Simulation summary

compound  space group  functional  result
ZnBa  P6_3/mmc, No. 194  r²SCAN+rVV10  formation energy -0.18 eV per atom
TaBiF8  P2_1/m, No. 11  r²SCAN+rVV10  field gradient Vzz (Bi) 32.3 ×10²¹ V/m²; field gradient's asymmetry (Bi) 0.01; quadrupole coupling size (Bi) 329 MHz; highest NQR line (Bi) 54.9 MHz; field gradient Vzz (Ta) -3.25 ×10²¹ V/m²; field gradient's asymmetry (Ta) 0.79